First-principles data

Within r2SCAN meta-GGA, tetragonal Ca₂CuAu₃Zn₄ [P4̄m2, #115] is found to have an absorption of a small sphere in water (400 to 700 nm) of 23 μm²/μm³ and an absorption of a small sphere in water (700 to 1350 nm) of 3.0 μm²/μm³.
Within r2SCAN meta-GGA, rhombohedral W₆Mo [R3̄, #148] is found to have a density of 17.92 g/cm³, an energy above competing phases of 4 meV/atom, a cohesive energy of 7.63 eV/atom and a states at Fermi level of 0.40 per eV per atom.